First-principles data

According to HSE06 + SOC, Pt$_3$Ge (space group I4/mcm) has a relaxation-time-normalized electrical conductivity of the undoped crystal parallel to the a axis at room temperature of 26 ×10¹⁸ per Ω m s, a relaxation-time-normalized electrical conductivity of the undoped crystal parallel to the a axis at 600 K of 36 ×10¹⁸ per Ω m s, a relaxation-time-normalized electrical conductivity of the undoped crystal parallel to the a axis at 900 K of 49 ×10¹⁸ per Ω m s, an undoped electrical conductivity over relaxation time along the c axis at room temperature of 35 ×10¹⁸ per Ω m s, an undoped electrical conductivity over relaxation time along the c axis at 600 K of 43 ×10¹⁸ per Ω m s and an undoped electrical conductivity over relaxation time along the c axis at 900 K of 52 ×10¹⁸ per Ω m s.
According to HSE06 + SOC, β-As$_2$Te$_3$ has a relaxation-time-normalized electrical conductivity of the undoped crystal parallel to the a axis at room temperature of 0.0032 ×10¹⁸ per Ω m s, a relaxation-time-normalized electrical conductivity of the undoped crystal parallel to the a axis at 600 K of 0.36 ×10¹⁸ per Ω m s, a relaxation-time-normalized electrical conductivity of the undoped crystal parallel to the a axis at 900 K of 2.4 ×10¹⁸ per Ω m s, an undoped electrical conductivity over relaxation time along the c axis at room temperature of 0.0016 ×10¹⁸ per Ω m s, an undoped electrical conductivity over relaxation time along the c axis at 600 K of 0.18 ×10¹⁸ per Ω m s and an undoped electrical conductivity over relaxation time along the c axis at 900 K of 1.2 ×10¹⁸ per Ω m s.
According to DFT-HSE06, TbAuSn (space group P6$_3$mc) has an intrinsic electrical conductivity divided by the relaxation time at room temperature of 56 ×10¹⁸ per Ω m s, an intrinsic electrical conductivity divided by the relaxation time at 600 K of 57 ×10¹⁸ per Ω m s and an intrinsic electrical conductivity divided by the relaxation time at 900 K of 60 ×10¹⁸ per Ω m s.
According to r²SCAN + SOC, ordered Hg$_{0.5}$Cd$_{0.5}$Te$_{0.5}$S$_{0.5}$ (space group R3m) (remark: The undoped crystal's own electrons and holes change the coefficient by 10 μV/K or more up to 10¹⁹ per cm³ at 300 K, up to 10¹⁹ at 600 K and up to 10²⁰ at 900 K, and the second set's often at heavier doping and lower temperature too. Those values, of which some even have their sign reversed, hang on the gap, and on giving electrons and holes the same relaxation time. r2SCAN can close a real gap. HSE06 gives these bands a gap of 0.04 eV) has a relaxation-time-normalized electrical conductivity of the undoped crystal parallel to the a axis at room temperature of 0.94 ×10¹⁸ per Ω m s, a relaxation-time-normalized electrical conductivity of the undoped crystal parallel to the a axis at 600 K of 2.6 ×10¹⁸ per Ω m s, a relaxation-time-normalized electrical conductivity of the undoped crystal parallel to the a axis at 900 K of 4.5 ×10¹⁸ per Ω m s, an undoped electrical conductivity over relaxation time along the c axis at room temperature of 0.34 ×10¹⁸ per Ω m s, an undoped electrical conductivity over relaxation time along the c axis at 600 K of 1.2 ×10¹⁸ per Ω m s and an undoped electrical conductivity over relaxation time along the c axis at 900 K of 2.3 ×10¹⁸ per Ω m s.
At the r²SCAN + SOC level, MgSnAsP (space group Cc) shows an intrinsic electrical conductivity divided by the relaxation time at 900 K of 0.00098 ×10¹⁸ per Ω m s.
At the r²SCAN + SOC level, half-Heusler ZrPdSn (remark: The undoped crystal's own electrons and holes change the coefficient by 10 μV/K or more up to 10¹⁹ per cm³ at 600 K and up to 10²⁰ at 900 K, and the second set's often at heavier doping and lower temperature too. Those values, of which some even have their sign reversed, hang on the gap, and on giving electrons and holes the same relaxation time. HSE06 gives these bands a gap of 0.63 eV) shows an intrinsic electrical conductivity divided by the relaxation time at room temperature of 0.00014 ×10¹⁸ per Ω m s, an intrinsic electrical conductivity divided by the relaxation time at 600 K of 0.069 ×10¹⁸ per Ω m s and an intrinsic electrical conductivity divided by the relaxation time at 900 K of 0.70 ×10¹⁸ per Ω m s.
According to r²SCAN + SOC, K$_2$SiP$_2$ (space group Ibam) has an intrinsic electrical conductivity divided by the relaxation time at 900 K of 0.00081 ×10¹⁸ per Ω m s.
According to HSE06 + SOC, CdP$_2$ (space group I4$_1$22) has a relaxation-time-normalized electrical conductivity of the undoped crystal parallel to the a axis at 900 K of 0.00081 ×10¹⁸ per Ω m s and an undoped electrical conductivity over relaxation time along the c axis at 900 K of 0.0031 ×10¹⁸ per Ω m s.
At the HSE06 + SOC level, CaZnAsF (space group P4/nmm) shows an intrinsic electrical conductivity divided by the relaxation time at 900 K of 0.00013 ×10¹⁸ per Ω m s.
According to r²SCAN + SOC, Bi2TeS5 (space group Cmcm) (remark: The undoped crystal's own electrons and holes change the coefficient by 10 μV/K or more up to 10¹⁹ per cm³ at 600 K and up to 10²⁰ at 900 K, and the second set's often at heavier doping and lower temperature too. Those values, of which some even have their sign reversed, hang on the gap, and on giving electrons and holes the same relaxation time. r2SCAN usually makes a gap too narrow. HSE06 gives these bands a gap of 0.59 eV) has an intrinsic electrical conductivity divided by the relaxation time at room temperature of 0.0043 ×10¹⁸ per Ω m s, an intrinsic electrical conductivity divided by the relaxation time at 600 K of 0.49 ×10¹⁸ per Ω m s and an intrinsic electrical conductivity divided by the relaxation time at 900 K of 2.8 ×10¹⁸ per Ω m s.
According to r²SCAN + SOC, Cu2BeSnTe4 (space group I-4) (remark: The undoped crystal's own electrons and holes change the coefficient by 10 μV/K or more up to 10¹⁸ per cm³ at 300 K, up to 10¹⁹ at 600 K and up to 10²⁰ at 900 K, and the second set's often at heavier doping and lower temperature too. Those values, of which some even have their sign reversed, hang on the gap, and on giving electrons and holes the same relaxation time. r2SCAN usually makes a gap too narrow. HSE06 gives these bands a gap of 0.57 eV) has an intrinsic electrical conductivity divided by the relaxation time at room temperature of 0.15 ×10¹⁸ per Ω m s, an intrinsic electrical conductivity divided by the relaxation time at 600 K of 1.3 ×10¹⁸ per Ω m s and an intrinsic electrical conductivity divided by the relaxation time at 900 K of 3.5 ×10¹⁸ per Ω m s.
According to HSE06 + SOC, Cu2CdSnTe4 (space group I-42m) has an intrinsic electrical conductivity divided by the relaxation time at room temperature of 7.1e-05 ×10¹⁸ per Ω m s, an intrinsic electrical conductivity divided by the relaxation time at 600 K of 0.030 ×10¹⁸ per Ω m s and an intrinsic electrical conductivity divided by the relaxation time at 900 K of 0.29 ×10¹⁸ per Ω m s.
According to r²SCAN + SOC, Ca$_3$SnTe$_4$ (space group P4/mmm) (remark: The undoped crystal's own electrons and holes change the coefficient by 10 μV/K or more up to 10¹⁸ per cm³ at 900 K, and the second set's often at heavier doping and lower temperature too. Those values hang on the gap, and on giving electrons and holes the same relaxation time. r2SCAN usually makes a gap too narrow. HSE06 gives these bands a gap of 0.86 eV) has a relaxation-time-normalized electrical conductivity of the undoped crystal parallel to the a axis at 600 K of 0.023 ×10¹⁸ per Ω m s, a relaxation-time-normalized electrical conductivity of the undoped crystal parallel to the a axis at 900 K of 0.33 ×10¹⁸ per Ω m s, an undoped electrical conductivity over relaxation time along the c axis at 600 K of 9.3e-05 ×10¹⁸ per Ω m s and an undoped electrical conductivity over relaxation time along the c axis at 900 K of 0.0011 ×10¹⁸ per Ω m s.
According to r²SCAN + SOC, ZrNb3O6 (space group R-3) (remark: The undoped crystal's own electrons and holes change the coefficient by 10 μV/K or more up to 10¹⁸ per cm³ at 900 K, and the second set's often at heavier doping and lower temperature too. Those values hang on the gap, and on giving electrons and holes the same relaxation time. r2SCAN usually makes a gap too narrow. HSE06 gives these bands a gap of 1.93 eV) has an intrinsic electrical conductivity divided by the relaxation time at 600 K of 8e-05 ×10¹⁸ per Ω m s and an intrinsic electrical conductivity divided by the relaxation time at 900 K of 0.0054 ×10¹⁸ per Ω m s.
According to r²SCAN + SOC, LaInGeS$_4$ (space group P2$_1$) has an intrinsic conductivity per unit relaxation time (σ/τ) along the best-conducting principal axis at T = 900 K of 0.00026 ×10¹⁸ per Ω m s, an undoped electrical conductivity over relaxation time along the second principal axis at 900 K of 0.00017 ×10¹⁸ per Ω m s and a smallest principal value of intrinsic σ/τ at 900 K of 0.00015 ×10¹⁸ per Ω m s.
According to r²SCAN + SOC, Ba6TeSe2S3 (space group C2/m) has an intrinsic electrical conductivity divided by the relaxation time at 900 K of 4.4e-05 ×10¹⁸ per Ω m s.